Simulation summary

Ba2MnNpS6 (C2/m, monoclinic) / r²SCAN / nearest neighbours (Mn–S) 2.45 Å / nearest neighbours (Np–S) 2.55 Å / nearest neighbours (Ba–S) 3.18 Å
MgPt4Zn2Ge (P4/mmm, tetragonal) / r²SCAN / nearest neighbours (Pt–Ge) 2.66 Å / nearest neighbours (Pt–Zn) 2.66 Å / nearest neighbours (Mg–Pt) 2.76 Å
cesium hexachlorotitanate(III) (C2/c, monoclinic) / r2SCAN+U+rVV10 / nearest neighbours (Ti–Cl) 2.40 Å / nearest neighbours (Cs–Cl) 3.33 Å
CuCrTe4 (C2/m) / r2SCAN+rVV10 / nearest neighbours (Cu–Te) 2.51 Å / nearest neighbours (Cr–Te) 2.70 Å